CoNiAl2 [R3m] was studied in PET-OMat-S (machine-learned potential), where its unit cell volume (hexagonal axes, Z = 3) equals 154.1 Å³. Within PET-OMAD-S (machine-learned potential), PbZnSe2 [Pmn21] is found to have a unit cell volume (8 atoms) of 213.8 Å³. Si2ON2 [Pbcn] was studied in r²SCAN, where its unit cell volume (20 atoms) equals 237.8 Å³ and its volume per atom equals 11.89 Å³. La4Mg3FeNi16 [P-43m] was studied in r²SCAN, where its unit cell volume equals 351.4 Å³ and its number of atoms in the cell equals 24. Zr2AlN MAX phase was studied in GGA-PBEsol, where its unit cell volume equals 128.8 Å³, its number of atoms in the cell equals 8 and its volume per atom equals 16.10 Å³. Within GGA-PBEsol, TiTaMo6 [P4/mmm] is found to have a unit cell volume of 124.3 Å³, a number of formula units Z of 1 and a volume per atom of 15.54 Å³. HfZrSn2O8 [Cmm2] was studied in GGA-PBE, where its unit cell volume (24 atoms) equals 305.9 Å³ and its volume per atom equals 12.74 Å³. TlSr2IO6 [R3] was studied in r²SCAN, where its unit cell volume (hexagonal axes) equals 513.3 Å³ and its number of atoms in the cell equals 30. Within MACE-MPA-0 (machine-learned potential), PtNi2 [P-3m1] is found to have a unit cell volume (3 atoms) of 38.60 Å³ and a volume per atom of 12.87 Å³. Within r²SCAN, LiPb2IrO6 [R3] is found to have a unit cell volume (hexagonal axes, Z = 3) of 377.4 Å³ and a volume per atom of 12.58 Å³. Mg6PdPt2 [P-3m1] was studied in r²SCAN, where its unit cell volume (9 atoms) equals 154.2 Å³. Within r²SCAN, MgPtAu4 [Cm] is found to have a unit cell volume of 202.4 Å³ and a number of formula units Z of 2.